First-principles data

## akimotoite (MgSiO3) (R-3)
PET-OMAD-S (machine-learned potential) results
volume of the conventional unit cell (hexagonal axes): 265.4 Å³
number of formula units Z: 6

## trigonal Ca<sub>3</sub>Ga<sub>3</sub>Si<sub>2</sub>SbO<sub>14</sub> (P321, #150)
DFT (r2SCAN) results
volume of the conventional unit cell (23 atoms): 285.1 Å³